Calculated properties

We ran r²SCAN on Cu2FeSnS4 (space group No. 111) and found that its first-neighbor distance r(Cu–S) is 2.30 Å, its first-neighbor distance r(Fe–S) is 2.31 Å and its first-neighbor distance r(Sn–S) is 2.45 Å. When Ca2CoZnC (space group No. 123) is calculated with r²SCAN, the plasma frequency is 3.15 eV, the Fermi velocity v_F (rms) is 4.00 ×10⁵ m/s, the product of electrical resistivity ρ and carrier mean free path λ is 21.1 ×10⁻¹⁶ Ω m², the smallest intraband plasma frequency is 2.51 eV, the maximum plasma energy ħω_p is 4.15 eV and the ρλ product along the best axis is 12.9 ×10⁻¹⁶ Ω m². We ran r²SCAN on Rh2IrGe4 (space group No. 12) and found that its Re ε_r at 633 nm wavelength is 8.9 and its ε″(633 nm) is 18. When TaPtGa (space group No. 216) (at 600 K) is calculated with r²SCAN, the median mean free path (MFP) of heat-conducting phonons is 39 nm, the median group velocity of heat-carrying phonons is 2.2 km s⁻¹ and the τ_median of heat-conducting phonons is 14 ps. We ran r2SCAN+rVV10 on C11H8Br2 (space group P-1) and found that its average Bader volume per C atom is 10.2 Å3, its average Bader volume per H atom is 6.7 Å3 and its average Bader volume per Br atom is 34.6 Å3. We ran r²SCAN on BeH2 (space group No. 64) and found that its calculated E_g (direct) is 5.53 eV. When Y5Rh2O12 (space group No. 12) is calculated with r²SCAN, the ΔH_f is -2.87 eV per atom. We ran r²SCAN on LiSmGe (space group No. 189) and found that its bulk modulus B is 61 GPa. When SnSiO4 (space group P312) (-1.5% biaxial strain in the (0001) plane) is calculated with rigid-ion Morse (force field) (remark: doubtful: the cell's symmetry or starting geometry may have kept it from a lower structure), the energy difference ΔE with respect to the unstrained lattice is 3.857 meV per atom and the average in-plane stress (tensile positive) is -2.127 GPa. We ran r²SCAN on Mo2Ga2Al7 (space group No. 12) and found that its ρλ along the worst axis is 55.8 ×10⁻¹⁶ Ω m². When ScAlCr2O6 (space group No. 146) (at 300 K) is calculated with r2SCAN+U, the lattice thermal conductivity along the a axis is 21 W m-1 K-1, the b-axis lattice thermal conductivity is 21 W m-1 K-1 and the phonon thermal conductivity parallel to c is 21 W m-1 K-1. We ran r²SCAN on Y4Al3Sn (space group No. 25) and found that its second-order elastic constant C44 is 35.5 GPa, its second-order elastic constant C55 is 36.0 GPa and its second-order elastic constant C66 is 72.9 GPa. When TiVMoMn (space group No. 99) is calculated with r²SCAN, the first-neighbor distance r(V–Mo) is 2.63 Å, the first-neighbor distance r(V–Mn) is 2.65 Å and the first-neighbor distance r(Ti–Mo) is 2.70 Å. We ran r2SCAN+rVV10 on the magnesium(10-10)/monolayer tungsten disulfide junction and found that its unrelaxed separation energy per unit area is 0.487 J/m2, its interlayer distance is 2.55 Å and its contact work function is 3.743 eV. We ran r2SCAN+rVV10 on Tl2BaTe2 (space group No. 164) and found that its net spin moment is 0.00 μB/atom. When La2AgZn4Si3 (space group No. 115) is calculated with r²SCAN, the avg. Im ε_inter for λ from 800 to 2500 nm is 32.